Calculated properties

[HSE06] Zn3MgCdO5 (space group P1, no. 1): 50th-percentile optical transition energy = 9.583 eV
[PET-OMat-S (machine-learned potential)] TaRhCoZn (space group F-43m) (remark: without LO-TO splitting): highest Γ-point phonon frequency = 202 cm-1